Calculated properties

compound & symmetry & method & result \\
\hline
A15 Mo3Ge & Pm-3n & r2SCAN & principal component of the electric field gradient at the molybdenum site 2.82 ×10²¹ V/m²; EFG asymmetry parameter η at the Mo site 0.00; magnitude of the Mo quadrupole coupling constant 1.50 MHz; highest zero-field quadrupole resonance frequency of the Mo nuclei 0.450 MHz; principal component of the electric field gradient at the germanium site 0.00 ×10²¹ V/m² \\
ordered AgTe0.5S1.5 & Cc & PET-MAD-S 1.6 (machine-learned potential) & heat of formation -0.1 eV/atom \\
ST12 elemental silicon & - & PBEsol & maximum zone-centre phonon frequency ω_max of the modelled cell 507.0 1/cm \\
TiBi2CaO6 & R3 & r2SCAN & average vibrational frequency of the calcium atoms 252 1/cm; average vibrational frequency of the bismuth atoms 94 1/cm; average vibrational frequency of the titanium atoms 309 1/cm; average vibrational frequency of the oxygen atoms 370 1/cm \\